DFT results

r²SCAN+rVV10 gives AgAuRu$_2$Se$_5$ (space group Pca2$_1$) a net moment of 0.00 μB per formula unit. r²SCAN+rVV10 gives TlCuSe2 (space group P-4m2) a net moment per formula unit of 0.00 μB. DFT (r2SCAN) predicts that Mn$_6$Fe$_3$NiGa$_2$ (space group I$\bar{4}$m2) (remark: the magnetic order is undecided) has a magnetic moment of 5.38 μB per formula unit. r²SCAN+U+rVV10 gives LiMnSi2O6 (space group C2/c) a magnetic moment per formula unit of 0.00 μB. DFT (r2SCAN) gives NbCo$_2$Pt (space group P4/mmm) a magnetic moment of 0.95 μB per formula unit. DFT (r2SCAN) gives Ba$_2$PaVO$_6$ (space group Fm$\bar{3}$m) a net moment of 0.00 μB per formula unit. HSE06+D3 predicts that BiSb$_3$Se$_6$ (space group R3m) has a magnetic moment of 0.00 μB per formula unit. r²SCAN+rVV10 gives Y$_2$PdTe$_6$ (space group C2/m) a magnetic moment of 0.00 μB/formula unit. PBE+U gives Li$_2$FeBO$_4$ (space group Pc) a net magnetic moment per formula unit of 0.00 μB. DFT (r2SCAN) predicts that LaIrSi (space group P2$_1$3) has a magnetic moment of 0.00 μB per formula unit. DFT (r2SCAN) predicts that SrIn$_2$WTe$_6$ (space group P$\bar{3}$m1) (remark: the magnetic order is undecided) has a total magnetic moment of 2.01 μB per formula unit. r²SCAN+rVV10 gives LiAlZr2S6 (space group P-31m, #162) a net magnetic moment of 0.00 μB/formula unit. r²SCAN+rVV10 predicts that LiMg$_4$Cu$_4$Ge$_4$ (space group P$\bar{4}$2m) has a total spin moment of 0.00 μB per formula unit. DFT (r2SCAN) predicts that RuNiF$_6$ (space group R$\bar{3}$) (remark: other calculations of this phase find no net moment) has a net moment of 4.0 μB per formula unit. DFT (r2SCAN) gives zinc tellurite (space group Pbca) a magnetic moment of 0.00 μB/formula unit. hybrid DFT (HSE06) predicts that Au2GaAlO4 (space group P-3m1) has a total magnetic moment of 0.00 μB/formula unit. DFT (r2SCAN) predicts that RbCuCl$_2$F (space group C2/c) has a net magnetic moment of 0.00 μB per formula unit. DFT (r2SCAN) predicts that Ti$_8$CoAu$_3$ (space group P4/mmm) has a magnetic moment of 0.00 μB per formula unit. DFT (r2SCAN) predicts that Fe$_5$AlSi$_4$ (space group Cmmm) has a total spin moment per formula unit of 0.00 μB. DFT (LDA) predicts that CoPt (space group P6$_3$/mmc) has a net magnetic moment of 2.13 μB per formula unit. hybrid DFT (HSE06) gives MnFeCoSn (space group Pmmm) (remark: doubtful: it relaxed to a cell whose proportions differ from the given one's by over 8%; another spin order may be lower) a net moment of 8.77 μB/formula unit. DFT (r2SCAN) predicts that AgVMoO5(TeO3) (space group P-1) has a net magnetic moment of 0.00 μB per formula unit. r²SCAN+D4 gives C$_5$H$_4$OS$_2$Br$_2$ (space group C2/c) a magnetic moment of 0.00 μB per formula unit. DFT (r2SCAN) gives BaSrPdTiO$_6$ (space group F$\bar{4}$3m) a magnetic moment per formula unit of 0.00 μB. PBEsol+SOC gives PdCoSn (space group P4/nmm) (remark: other calculations of this phase find no net moment) a net magnetic moment of 0.87 μB per formula unit. B3LYP gives Nd$_3$Ni$_{13}$B$_2$ (space group P6/mmm) (remark: 4f moments left out) a magnetic moment of 2.13 μB/formula unit. DFT-PBE gives ZnNi3O4 (space group C2/m) a magnetic moment per formula unit of 2.0 μB. r²SCAN+rVV10 predicts that Ni$_3$Cr$_2$S$_6$ (space group R$\bar{3}$) has a total spin moment per formula unit of 4.00 μB. DFT (r2SCAN) predicts that Fe5Ni (space group Cmmm) has a total spin moment of 14.61 μB per formula unit. PBEsol+SOC predicts that Sr2CoIn2O6 (space group C2/m) (remark: another spin order may be lower) has a magnetic moment per formula unit of 3.08 μB. r²SCAN+rVV10 gives GeSiTe$_2$ (space group R3m) a total spin moment per formula unit of 0.00 μB. DFT (r2SCAN) gives SrSc$_3$P$_3$ (space group Pmma) a total spin moment of 0.00 μB/formula unit.